Simulation summary

Formula  Symmetry  Theory  Result
Li5Al3Se6Br2  I-43m  r²SCAN+rVV10  cell volume 1477 Å³; number of formula units Z 4
Cu-Ag compound CuAg3  Pm-3m  r2SCAN  volume of the unit cell (4 atoms) 63.76 Å³
SnGeSb2Te5  R3m  rev-vdW-DF2  unit cell volume (hexagonal axes) 862.9 Å³; number of formula units Z 3; volume per atom 31.96 Å³
Ti-Au compound TiAu2  P2/m  HISS  cell volume 108.6 Å³; number of formula units Z 2
sodium tetraselenophosphate (Na3PSe4)  P-42_1c  revPBE  volume of the unit cell 427.4 Å³; number of atoms in the cell 16
Zr3Nb2Ge3  P63/mcm  r2SCAN  unit cell volume 297.6 Å³; number of atoms in the cell 16
Mn3Ni2Cu  P-3m1  r2SCAN  unit-cell volume 75.48 Å³; number of atoms in the cell 6
Ni-Cu compound NiCu2  Fm-3m  PET-MAD-S 1.6 (machine-learned potential)  unit cell volume (Z = 4) 158.8 Å³
KMg3ZnAsO3  Amm2  SevenNet-0 (machine-learned potential)  unit-cell volume (Z = 2) 335.2 Å³; volume per atom 18.62 Å³
GaAlB2N4  Amm2  PET-OMat-S (machine-learned potential)  unit cell volume 134.2 Å³; number of formula units Z 2; volume per atom 8.389 Å³
Ca2InNbO6  P21/c  PBEsol  unit cell volume 247.4 Å³; number of formula units Z 2
Ga2Al4Sb3As3  P3m1  MACE-MPA-0 (machine-learned potential)  cell volume (12 atoms) 316.9 Å³; volume per atom 26.41 Å³